YCo9Si4 (space group I4/mcm) by GGA-PBE → magnetic moment 4.97 μB/formula unit
RuRh16Pt7 (space group Cm) by r²SCAN → magnetic moment 0.00 μB/formula unit
BaZn3Ga (space group I4mm) by r²SCAN → magnetic moment 0.00 μB/formula unit
K4(C4H4O6)2·H2O (space group C2) by r2SCAN+rVV10 → magnetic moment 0.00 μB/formula unit
CuGaS2 (space group P2_1/m) by r2SCAN+rVV10 → magnetic moment 0.00 μB/formula unit
Ta4BeB3 (space group Amm2) by r²SCAN → magnetic moment 0.00 μB/formula unit
Ta2Ir5Si (space group Cmc2_1) by r²SCAN → magnetic moment 0.00 μB/formula unit
AlN (space group P6_3/mmc) by HSE → magnetic moment 0.00 μB/formula unit
Mn3Ga2Cl8 (space group C2/m) by r2SCAN+U+rVV10 → magnetic moment 0.00 μB/formula unit
K2SrCdNiS4 (space group Cm) by N12-SX (remark: another spin order may be lower) → magnetic moment 2.00 μB/formula unit
FeSe2 (space group Pa-3) by r²SCAN → magnetic moment 0.00 μB/formula unit
La2CoPtO6 (space group P2_1/c) by optB88-vdW (remark: other calculations of this phase find no net moment) → magnetic moment 3.0 μB/formula unit
tetragonal SrBi2Ta2O9 by r2SCANh → magnetic moment 0.00 μB/formula unit
NiV2F12 (space group R-3) by r2SCAN+U+rVV10 (remark: the magnetic order is undecided) → magnetic moment 0.00 μB/formula unit
Ba3MgTa2O9 (space group P63/mmc) by HSE → magnetic moment 0.00 μB/formula unit
Mn8N (space group Fm-3m) by PBEsol+SOC (remark: doubtful) → magnetic moment 0.32 μB/formula unit